Simulation summary

[DFT (r2SCAN)] hexagonal V3MoS6 (space group No. 182): average net Bader charge per V atom = 1.40 e, average net Bader charge per Mo atom = 1.32 e, average net Bader charge per S atom = -0.92 e